Crystal	Symmetry	Method	Result
TiZrSbAs	P-3m1	r²SCAN	average Bader volume of Zr 15.1 Å3; average Bader volume of Ti 11.2 Å3; average Bader volume of Sb 31.2 Å3; average Bader volume of As 25.6 Å3
Pt2RhLa6	P21/c	r²SCAN	average Bader volume of La 30.0 Å3; average Bader volume of Rh 29.4 Å3; average Bader volume of Pt 36.2 Å3
K3PaSe8	I-42m	r2SCAN+rVV10	average Bader volume of K 22.3 Å3; average Bader volume of Pa 19.3 Å3; average Bader volume of Se 35.6 Å3
MnV5	C2/m	r²SCAN	average Bader volume of V 12.4 Å3; average Bader volume of Mn 14.9 Å3
Y6SbAs2Se3	C2/m	r2SCAN+rVV10	average Bader volume of Y 16.0 Å3; average Bader volume of Sb 38.4 Å3; average Bader volume of As 33.4 Å3; average Bader volume of Se 32.7 Å3
InNiCu2S4	I-42m	r²SCAN	average Bader volume of Cu 13.3 Å3; average Bader volume of Ni 12.5 Å3; average Bader volume of In 18.4 Å3; average Bader volume of S 23.7 Å3
SnAu4Ca3	R-3m	r²SCAN	average Bader volume of Ca 13.1 Å3; average Bader volume of Au 29.3 Å3; average Bader volume of Sn 24.2 Å3
demartinite (KSF)	-	r²SCAN	average Bader volume of K 18.2 Å3; average Bader volume of Si 2.3 Å3; average Bader volume of F 14.2 Å3
BiGa2Mg4	I-4m2	r²SCAN	average Bader volume of Mg 8.2 Å3; average Bader volume of Ga 37.8 Å3; average Bader volume of Bi 52.5 Å3
Sn2PtSc2	C2/m	r²SCAN	average Bader volume of Sc 12.5 Å3; average Bader volume of Pt 27.6 Å3; average Bader volume of Sn 27.8 Å3
AlNi7P2	I4/mmm	r²SCAN	average Bader volume of Ni 11.8 Å3; average Bader volume of Al 5.4 Å3; average Bader volume of P 12.8 Å3
Li2MgBr4	Cmmm	r²SCAN	average Bader volume of Li 4.0 Å3; average Bader volume of Mg 5.9 Å3; average Bader volume of Br 37.8 Å3
C8H10N8O2	P21/c	r2SCAN+rVV10	average Bader volume of C 9.1 Å3; average Bader volume of H 3.5 Å3; average Bader volume of O 19.9 Å3; average Bader volume of N 13.0 Å3
Sc2SbO	Pmmn	r²SCAN	average Bader volume of Sc 11.0 Å3; average Bader volume of Sb 38.0 Å3; average Bader volume of O 12.1 Å3
Zr5RuCu4	P4/mmm	r²SCAN	average Bader volume of Zr 15.2 Å3; average Bader volume of Ru 22.2 Å3; average Bader volume of Cu 18.8 Å3
SnNiLa2O6	P21/c	r2SCAN+U	average Bader volume of La 17.8 Å3; average Bader volume of Ni 8.8 Å3; average Bader volume of Sn 9.5 Å3; average Bader volume of O 12.6 Å3
GaIr2Sr2Si	P4mm	r²SCAN	average Bader volume of Sr 22.6 Å3; average Bader volume of Ir 22.9 Å3; average Bader volume of Ga 26.0 Å3; average Bader volume of Si 22.3 Å3
Au(NO2)(NO3)4	P21/c	r2SCAN+rVV10	average Bader volume of Au 17.2 Å3; average Bader volume of N 5.8 Å3; average Bader volume of O 13.8 Å3
TiInCuSe3	P21/m	r²SCAN	average Bader volume of Cu 12.9 Å3; average Bader volume of In 27.1 Å3; average Bader volume of Ti 9.9 Å3; average Bader volume of Se 28.4 Å3
ZrTiNi2	R-3m	r²SCAN	average Bader volume of Zr 14.6 Å3; average Bader volume of Ti 10.8 Å3; average Bader volume of Ni 18.0 Å3
ZnAu2Mn	P4/mmm	r²SCAN	average Bader volume of Mn 11.0 Å3; average Bader volume of Au 20.7 Å3; average Bader volume of Zn 11.7 Å3
Pb2MgSnS5	Cmc21	r2SCAN+rVV10	average Bader volume of Pb 24.4 Å3; average Bader volume of Mg 5.9 Å3; average Bader volume of Sn 17.5 Å3; average Bader volume of S 28.4 Å3
YAg3Sc2Te6	C2/m	r2SCAN+rVV10	average Bader volume of Ag 20.5 Å3; average Bader volume of Y 16.3 Å3; average Bader volume of Sc 12.1 Å3; average Bader volume of Te 37.4 Å3
Ba4Au2Bi5	P2/m	r2SCAN+rVV10	average Bader volume of Ba 29.3 Å3; average Bader volume of Au 32.1 Å3; average Bader volume of Bi 41.4 Å3